Simulation summary

When monoclinic YAgTeSe [P21] is calculated with r2SCAN+rVV10, the mean Bader charge (Ag) is 0.18 e, the mean Bader charge (Y) is 1.92 e, the mean Bader charge (Te) is -0.96 e and the mean Bader charge (Se) is -1.14 e. When tetragonal Ta5Nb4Au [P4/mmm] is calculated with DFT (r2SCAN), the mean Bader charge (Ta) is 0.17 e, the mean Bader charge (Nb) is 0.13 e and the mean Bader charge (Au) is -1.38 e.